DFT results

## IrPt2Al3 (Fmmm), zinc incorporated on the aluminum sublattice (next to 4 Al, 2 Ir and 6 Pt), site fraction 1/12
DFT-PBEsol results
average DOS within approximately ±0.4 eV of the Fermi level: 0.234 states/eV per atom

## NiAl5 (I4/mcm), neutral aluminum on the nickel site, 48 atoms/cell
DFT-PBEsol results
average DOS within approximately ±0.4 eV of the Fermi level: 0.298 states/eV per atom

## PtNi3S6 (R32)
DFT-PBEsol results
average DOS within approximately ±0.4 eV of the Fermi level: 0.565 states/eV per atom
ΔE relative to the R3 configuration: 4.642 meV/atom

## Ta15MoSi8 (Imm2)
DFT (LDA) results
average DOS within approximately ±0.4 eV of the Fermi level: 0.628 states/eV per atom